orthorhombic GaZn2Sc (Cmcm, orthorhombic) | r²SCAN | unit-cell volume (16 atoms): 264.5 Å³
tetragonal La3Ba2AsSe2S2 (I4/mmm, tetragonal) | r²SCAN | volume of the unit cell: 605.4 Å³ | number of formula units Z: 2
Ni3Sn-type CdMg3 | r2SCAN+rVV10 | unit cell volume: 169.3 Å³ | number of formula units Z: 2 | volume per atom: 21.16 Å³
tetragonal RhZr4Si (I422, tetragonal) | r²SCAN | unit cell volume (12 atoms): 233.8 Å³ | volume per atom: 19.48 Å³
tetragonal Ag2LaLi (P4/mmm, tetragonal) | PW91 | conventional cell volume: 92.53 Å³ | number of atoms in the cell: 4
rhombohedral Nb2LiKO6 (R3, rhombohedral) | PBE | volume of the conventional unit cell (hexagonal axes, 30 atoms): 387.5 Å³ | volume per atom: 12.92 Å³
monoclinic SiGeO4 (P21, monoclinic) | PET-OMat-S (machine-learned potential) | volume of the conventional unit cell (12 atoms): 193.6 Å³
RuPt (P4/mmm) | SevenNet-0 (machine-learned potential) | volume of the conventional unit cell (2 atoms): 29.63 Å³